{"compound": "Ti2MoAu", "space_group": "Fm-3m", "method": "HSE06", "density of states within about 0.2 eV of the Fermi level [states/eV per atom]": 0.767, "mean Fermi velocity [10⁵ m/s]": 3.758}
{"compound": "tetragonal AgNiP", "space_group": "I4/mmm", "method": "LDA", "density of states within about 0.2 eV of the Fermi level [states/eV per atom]": 0.595}
{"compound": "orthorhombic BiLa₃Sb₃Y", "space_group": "Amm2", "method": "PBEsol", "density of states within about 0.2 eV of the Fermi level [states/eV per atom]": 0.151}
{"compound": "Pd5Ag", "space_group": "P4/mmm", "system": "(110) surface, 11.7 Å film", "method": "PBEsol", "remark": "doubtful", "density of states within about 0.2 eV of the Fermi level [states/eV per atom]": 1.678}
{"compound": "tetragonal O₄Sc₄Ti", "space_group": "I4/m", "method": "LDA", "density of states within about 0.2 eV of the Fermi level [states/eV per atom]": 0.629}
{"compound": "rhombohedral Al₄IrNi₂Ru", "space_group": "R-3m", "system": "(11-20) slab, 6.2 Å film", "method": "r2SCAN", "density of states within about 0.2 eV of the Fermi level [states/eV per atom]": 0.446}
{"compound": "Nb2Ni", "space_group": "I4/mcm", "system": "(101) surface, 11.4 Å film", "method": "vdW-DF3-opt1", "density of states within about 0.2 eV of the Fermi level [states/eV per atom]": 1.187}
{"compound": "orthorhombic Ag₂Co₅Ir", "space_group": "Amm2", "system": "+1% uniaxial strain along [001]", "method": "HSE06", "remark": "doubtful: the run may have ended in a false, metastable or unconverged electronic or spin state", "density of states within about 0.2 eV of the Fermi level [states/eV per atom]": 0.319, "spin polarisation near the Fermi level [%]": -44.08, "largest spin moment on one atom [μB]": 2.254}